Computed values

With r2SCAN+rVV10, we obtain for SrCa3Se4 (space group P4/mmm) a nearest neighbours (Ca–Se) of 2.92 Å and a nearest neighbours (Sr–Se) of 3.00 Å.
Calculations on Zr<sub>3</sub>NbC<sub>4</sub> (space group R-3m, No. 166) with r²SCAN yield a volume of 12.6 Å³ per atom.